Calculated properties

At the r2SCAN level, Cu2O2ScSe2Y (space group P4mm, #99) (remark: signs depend on the cell's orientation) shows a r51^ion of 3.83 pm/V, a r13^ion of 0.48 pm/V and a r33^ion of -0.13 pm/V.
According to r2SCAN, Bi2InO6Sc (space group R3, #146) (remark: signs depend on the cell's orientation) has a r33^ion of 10.1 pm/V, a r13^ion of 9.08 pm/V, a r51^ion of 8.97 pm/V, a r22^ion of 4.26 pm/V, a r11^ion of -0.84 pm/V and a r41^ion of -0.63 pm/V.
According to r2SCAN, Bi6O16S2Zn (space group C2, #5) (remark: signs depend on the cell's orientation) has a r32^ion of 1.87 pm/V, a r43^ion of 1.43 pm/V, a r22^ion of 1.19 pm/V, a r61^ion of 0.79 pm/V, a r52^ion of -0.21 pm/V and a r63^ion of 0.26 pm/V.
According to r2SCAN, Hf7O16Zr (space group I-4m2, #119) (remark: signs depend on the cell's orientation) has a r51^ion of 0.16 pm/V and a r13^ion of 0.13 pm/V.
At the r2SCAN level, Y2TeO6 (space group P212121) (remark: signs depend on the cell's orientation) shows a r63^ion of 0.55 pm/V, a r52^ion of 0.42 pm/V and a r41^ion of 0.19 pm/V.
According to r2SCAN, CaGa2As2O7 (space group R32) (remark: signs depend on the cell's orientation) has a r11^ion of -0.95 pm/V and a r41^ion of 0.00 pm/V.
According to r2SCAN, Na2Al2Si3O10·2H2O (space group Fdd2, #43) (remark: signs depend on the cell's orientation) has a r13^ion of 0.84 pm/V, a r23^ion of -0.81 pm/V, a r51^ion of 0.61 pm/V, a r42^ion of -0.52 pm/V and a r33^ion of 0.40 pm/V.
At the r2SCAN and r2SCAN+rVV10 level, AgGaSTe (space group Cc, #9) (remark: signs depend on the cell's orientation) shows a r42^ion of -0.84 pm/V, a r51^ion of 1.05 pm/V, a r23^ion of -0.61 pm/V, a r13^ion of 0.67 pm/V, a r53^ion of 0.37 pm/V and a r31^ion of -0.23 pm/V.
According to r2SCAN and r2SCAN+rVV10, Ag2S3SeSnSr (space group P1, #1) (remark: signs depend on the cell's orientation) has a r43^ion of -2.29 pm/V, a r32^ion of -1.29 pm/V, a r53^ion of -1.73 pm/V, a r11^ion of 1.43 pm/V, a r62^ion of -1.37 pm/V and a r22^ion of 1.41 pm/V.
At the r2SCAN and r2SCAN+rVV10 level, HgTe4Zn3 (space group Pmn2_1, #31) (remark: signs depend on the cell's orientation) shows a r33^ion of -1.27 pm/V, a r13^ion of 1.06 pm/V, a r23^ion of 0.86 pm/V, a r51^ion of 0.73 pm/V and a r42^ion of 0.68 pm/V.
According to r2SCAN and r2SCAN+rVV10, Zn3In2Te6 (space group R3) (remark: signs depend on the cell's orientation) has a r33^ion of -0.90 pm/V, a r13^ion of 0.98 pm/V, a r51^ion of 0.26 pm/V, a r11^ion of 0.36 pm/V, a r41^ion of 0.10 pm/V and a r22^ion of -0.08 pm/V.
At the r2SCAN and r2SCAN+rVV10 level, W3MoSe8 (space group P-6m2) (remark: signs depend on the cell's orientation) shows a r22^ion of 0.01 pm/V.
At the r2SCAN level, O8SiZr3 (space group I-42m, #121) (remark: signs depend on the cell's orientation) shows a r41^ion of -2.19 pm/V and a r63^ion of -1.16 pm/V.
At the r2SCAN level, Mg2CdZnS4 (space group I-42m) (remark: signs depend on the cell's orientation) shows a r63^ion of 0.37 pm/V and a r41^ion of 0.14 pm/V.
At the r2SCAN and r2SCAN+rVV10 level, β-Ge2Hg3K2S8 (remark: signs depend on the cell's orientation) shows a r61^ion of 5.75 pm/V, a r12^ion of 3.27 pm/V, a r43^ion of -1.64 pm/V, a r63^ion of 0.98 pm/V, a r41^ion of 0.74 pm/V and a r52^ion of 0.65 pm/V.
At the r2SCAN level, Na5WO4N (space group Cmc21) (remark: signs depend on the cell's orientation) shows a r33^ion of -0.87 pm/V, a r23^ion of 0.43 pm/V, a r42^ion of -0.11 pm/V, a r51^ion of -0.60 pm/V and a r13^ion of -0.04 pm/V.
At the r2SCAN and r2SCAN+rVV10 level, AsGaSeSi (space group P3m1, #156) (remark: signs depend on the cell's orientation) shows a r51^ion of -0.24 pm/V, a r13^ion of -0.12 pm/V, a r22^ion of 0.08 pm/V and a r33^ion of -0.59 pm/V.
At the r2SCAN level, Ga2O5Zn2 (space group R3m, #160) (remark: signs depend on the cell's orientation) shows a r33^ion of 0.08 pm/V, a r22^ion of -0.24 pm/V, a r13^ion of -0.04 pm/V and a r51^ion of -0.01 pm/V.
According to r2SCAN, ZrNbO4F (space group P2221) (remark: signs depend on the cell's orientation) has a r63^ion of -3.71 pm/V, a r52^ion of 0.86 pm/V and a r41^ion of -0.18 pm/V.
According to r2SCAN, S2TeZn3 (space group Cc, #9) (remark: signs depend on the cell's orientation) has a r33^ion of 0.48 pm/V, a r11^ion of -0.32 pm/V, a r62^ion of 0.23 pm/V, a r21^ion of 0.21 pm/V, a r42^ion of -0.23 pm/V and a r51^ion of -0.20 pm/V.
According to r2SCAN and r2SCAN+rVV10, Rb3SmP2S8 (space group P21) (remark: signs depend on the cell's orientation) has a r32^ion of -0.43 pm/V, a r22^ion of 0.15 pm/V, a r52^ion of 0.04 pm/V, a r63^ion of -0.04 pm/V, a r12^ion of -0.05 pm/V and a r61^ion of -0.05 pm/V.
At the r2SCAN and r2SCAN+rVV10 level, BaI2 (space group P-62m, #189) (remark: signs depend on the cell's orientation) shows a r11^ion of 0.55 pm/V.
At the r2SCAN level, Al2S5Zn2 (space group P2_1, #4) (remark: signs depend on the cell's orientation) shows a r22^ion of 0.00 pm/V, a r32^ion of -0.24 pm/V, a r12^ion of -0.20 pm/V, a r43^ion of -0.15 pm/V, a r61^ion of -0.11 pm/V and a r41^ion of 0.05 pm/V.
At the r2SCAN and r2SCAN+rVV10 level, In2SeTe3Zn (space group P1, #1) (remark: signs depend on the cell's orientation) shows a r63^ion of 0.92 pm/V, a r52^ion of 0.35 pm/V, a r41^ion of 0.22 pm/V, a r13^ion of -0.54 pm/V, a r53^ion of -0.49 pm/V and a r51^ion of -0.04 pm/V.